Calculated properties

## Pm-3m CoGa(111) on P-6m2 InSe(0001)
r2SCAN+rVV10 with HSE06 band edges results
remark: this method failed a lab check: a barrier's change between two metals on one substrate
E_c − E_F at the interface: 0.03 eV
E_F − E_v at the interface: 1.07 eV

## ScGe/GaN (10-10) interface
r2SCAN with HSE06 band edges results
remark: this method failed its lab check
E_c − E_F at the interface: 0.69 eV
E_F − E_v at the interface: 2.46 eV

## Fd-3m LaRu2(100) on Fm-3m BaTe(100)
r2SCAN+rVV10 with HSE06 band edges results
remark: this method failed a lab check: a barrier's change between two metals on one substrate
E_c − E_F at the interface: 0.32 eV
E_F − E_v at the interface: 1.72 eV

## Pd2Ge (10-10) [P-62m]/AlInP2 (100) [P-4m2] [zincblende (110)] stack
r2SCAN+rVV10 with HSE06 band edges results
remark: this method failed a lab check: a barrier's change between two metals on one substrate
E_c − E_F at the interface: 1.14 eV
E_F − E_v at the interface: 1.05 eV

## I41/amd Mo2N(101) on P63/mmc BN(0001), fit 2
r2SCAN+rVV10 with HSE06 band edges results
remark: this method failed a lab check: a barrier's change between two metals on one substrate
E_c − E_F at the interface: 2.00 eV
E_F − E_v at the interface: 3.52 eV

## Fe (110)–NaTaO3 (001) interface
r2SCAN+rVV10 with HSE06 band edges results
E_c − E_F at the interface: 0.208 eV

## Im-3m K(110) on P63/mmc MoS2(0001)
r2SCAN+rVV10 with HSE06 band edges results
remark: this method failed a lab check: a barrier's change between two metals on one substrate
E_c − E_F at the interface: 0.40 eV
E_F − E_v at the interface: 1.05 eV

## Pb (110) [Fm-3m]/As2Se3 (010) [P2_1/c] stack
r2SCAN+rVV10 with HSE06 band edges results
remark: this method failed a lab check: a barrier's change between two metals on one substrate
E_c − E_F at the interface: 0.697 eV
E_F − E_v at the interface: 1.27 eV

## P-3m1 PtSe2(0001) on R-3m SnSb2Te4(0001)
r2SCAN+rVV10 with HSE06 band edges results
remark: this method failed a lab check: a barrier's change between two metals on one substrate
E_c − E_F at the interface: 0.13 eV
E_F − E_v at the interface: 0.09 eV

## VN (100) [Fm-3m]/PbClF (001) [P4/nmm] stack
r2SCAN+rVV10 with HSE06 band edges results
remark: this method failed a lab check: a barrier's change between two metals on one substrate
E_c − E_F at the interface: 0.205 eV
E_F − E_v at the interface: 4.08 eV

## P4/mmm TaRu(111) on I4/mcm BaTe2(101)
r2SCAN+rVV10 with HSE06 band edges results
remark: this method failed a lab check: a barrier's change between two metals on one substrate
E_c − E_F at the interface: 1.18 eV
E_F − E_v at the interface: -0.100 eV

## Hf (10-11) [P6_3/mmc]/Ca3WO6 (10-1) [P2_1/c] stack
r2SCAN+rVV10 with HSE06 band edges results
remark: this method failed a lab check: a barrier's change between two metals on one substrate
E_c − E_F at the interface: 0.16 eV
E_F − E_v at the interface: 4.46 eV

## Rh (111)–baddeleyite-type HfO2 (−111) interface
r2SCAN+rVV10 with HSE06 band edges results
E_c − E_F at the interface: 2.35 eV

## P63/mmc Zn(10-10) on R-3 ZnPdF6(01-12)
r2SCAN+rVV10 with HSE06 band edges results
remark: this method failed a lab check: a barrier's change between two metals on one substrate
E_c − E_F at the interface: 0.63 eV
E_F − E_v at the interface: 3.27 eV

## Fm-3m TiN(100) on P21/c La2SiO5(010)
r2SCAN+rVV10 with HSE06 band edges results
remark: this method failed a lab check: a barrier's change between two metals on one substrate
E_c − E_F at the interface: 1.40 eV
E_F − E_v at the interface: 4.84 eV

## PtSi (101) [Pnma]/AgGaS2 (110) [I-42d] stack
r2SCAN+rVV10 with HSE06 band edges results
remark: this method failed a lab check: a barrier's change between two metals on one substrate
E_c − E_F at the interface: 0.86 eV
E_F − E_v at the interface: 1.42 eV

## Zr3Cu4Si2/CdSe (000-1) interface
r2SCAN with HSE06 band edges results
remark: this method failed its lab check
E_c − E_F at the interface: 0.06 eV
E_F − E_v at the interface: 1.36 eV

## Au3In/Si (100) interface
r2SCAN with HSE06 band edges results
remark: this method failed its lab check
E_c − E_F at the interface: 0.71 eV
E_F − E_v at the interface: 0.40 eV

## RhSi (110) [P2_13]/La2SiO5 (010) [P2_1/c] stack
r2SCAN+rVV10 with HSE06 band edges results
remark: this method failed a lab check: a barrier's change between two metals on one substrate
E_c − E_F at the interface: 2.66 eV
E_F − E_v at the interface: 3.58 eV

## Tl (0001) [P6_3/mmc]/MoTe2 (0001) [P6_3/mmc] stack
r2SCAN+rVV10 with HSE06 band edges results
remark: this method failed a lab check: a barrier's change between two metals on one substrate
E_c − E_F at the interface: 0.235 eV
E_F − E_v at the interface: 0.973 eV

## P213 CoSi(100) on Cmc21 BaZnF4(010)
r2SCAN+rVV10 with HSE06 band edges results
remark: this method failed a lab check: a barrier's change between two metals on one substrate
E_c − E_F at the interface: 1.60 eV
E_F − E_v at the interface: 5.56 eV

## YSi2 (10-10) [P6/mmm]/NaCl (100) [Fm-3m] stack
r2SCAN+rVV10 with HSE06 band edges results
remark: this method failed a lab check: a barrier's change between two metals on one substrate
E_c − E_F at the interface: 3.17 eV
E_F − E_v at the interface: 3.51 eV

## amorphous La0.8Si0.2O1.37N0.15 on GaN
r2SCAN with hybrid band edges results
remark: a learned potential made the glass; this method failed a lab check: barrier for electrons
electron tunneling barrier: 1.96 eV

## Zr5Te4 (100) [I4/m]/BN (0001) [P6_3/mmc] stack
r2SCAN+rVV10 with HSE06 band edges results
remark: this method failed a lab check: a barrier's change between two metals on one substrate
E_c − E_F at the interface: 2.23 eV
E_F − E_v at the interface: 3.29 eV